tetragonal LaOF (P4/nmm), interstitial O
functional: DFT-HSE06
remark: further charges may be stable
transition level above valence band (+2/0): 1.03 eV
transition level below conduction band (+2/0): 5.33 eV

CuScS2 (P3m1), copper interstitial (Cu_i)
functional: r2SCAN with HSE06 band edges
transition level above valence band (+1/0): 1.86 eV
transition level below conduction band (+1/0): 0.03 eV

trirutile zinc antimonate, aluminum on the zinc site (Al_Zn)
functional: DFT-HSE06
transition level above valence band (+1/0): 2.74 eV
transition level below conduction band (+1/0): 0.03 eV

ZnIn2Se2S2 (P1), Se vacancy, site 1a at 0.92 0.86 0.27
functional: DFT-HSE06
transition level above valence band (+2/0): 0.73 eV
transition level below conduction band (+2/0): 1.45 eV

ordered Hf0.5Ti0.5O2 (P2/c), titanium interstitial (Ti_i)
functional: r2SCAN with HSE06 band edges
remark: further charges may be stable
transition level above valence band (+1/0): 3.87 eV
transition level below conduction band (+1/0): 0.96 eV

LaYTe3 (Cmcm), yttrium interstitial (Y_i)
functional: r2SCAN+rVV10 with HSE06 band edges
remark: further charges may be stable
transition level above valence band (+3/+2): 0.37 eV
transition level below conduction band (+3/+2): 0.20 eV
transition level above valence band (+2/+1): 0.48 eV
transition level below conduction band (+2/+1): 0.09 eV
transition level above valence band (+1/0): 0.55 eV
transition level below conduction band (+1/0): 0.02 eV

Mg4TeSe2S (P-4m2), thulium on the magnesium site (Tm_Mg), at (x, y, z) = (0, 0.5, 0.61), Wyckoff 2g
functional: r2SCAN+rVV10 with HSE06 band edges
remark: further charges may be stable; 4f levels left out
transition level above valence band (+1/0): 2.28 eV
transition level below conduction band (+1/0): 0.58 eV

alpha-quartz silica (P3221), carbon–gallium defect pair (C_O–Ga_Si)
functional: DFT-HSE06
remark: C_O–Ga_Si(+3) can rearrange into a lower defect; C_O–Ga_Si(+3) may not be converged; C_O–Ga_Si(+1) has rearranged away from the named sites; C_O–Ga_Si can rearrange into a lower defect; the host may rearrange around C_O–Ga_Si(+3)
transition level above valence band (+3/+1): 1.65 eV
transition level below conduction band (+3/+1): 6.13 eV

Mg2(BO3)F (Pnma), boron vacancy (V_B)
functional: DFT-HSE06
transition level above valence band (+2/+1): 0.06 eV
transition level below conduction band (+2/+1): 6.48 eV
transition level above valence band (+1/-1): 2.62 eV
transition level below conduction band (+1/-1): 3.92 eV
transition level above valence band (-1/-2): 3.45 eV
transition level below conduction band (-1/-2): 3.09 eV

Ba3Al4O9 (P-1), titanium on the aluminum site (Ti_Al), Wyckoff position 2i (0.26, 0.72, 0.43)
functional: DFT-HSE06
remark: further charges may be stable
transition level above valence band (+1/0): 4.47 eV
transition level below conduction band (+1/0): 0.95 eV

alpha-PbO2-type germanium dioxide, antimony on the germanium site (Sb_Ge)
functional: DFT-HSE06
transition level above valence band (+1/0): 3.96 eV
transition level below conduction band (+1/0): 0.02 eV

zinc-blende GaAs (F-43m), B on Ga's site next to Ga on As's site
functional: DFT-HSE06
remark: B_Ga–Ga_As(-2) can rearrange into a lower defect; B_Ga–Ga_As can rearrange into a lower defect
transition level above valence band (-1/-2): 0.78 eV
transition level below conduction band (-1/-2): 0.57 eV